rhombohedral Bi3YGe3Se9S3 (space group #161) was studied in DFT (r2SCAN), where its E_form equals -0.58 eV atom⁻¹. A Se_{Al} center in tetragonal AlAgSiSe4 (space group #82) (in the growth that favours it most) was studied in r2SCAN+rVV10 with HSE06 band edges (remark: further charges may be stable), where its energy of defect formation with the Fermi level at the gap centre equals 1.25 eV. Li2HgTe2 (space group Fdd2) was studied in r2SCAN+rVV10, where its ρ equals 5.71 g/cm^3, its energy relative to competing phases equals 66 meV/atom and its cohesive energy per atom equals 2.50 eV atom⁻¹. Within DFT (r2SCAN), monoclinic KGeBS4 (space group #4) is found to have a per-atom electron population of the occupied S(3p) states of 4.5 and a barycentre of the filled part of the S 3p band referenced to the valence band edge Ev of -2.48 eV.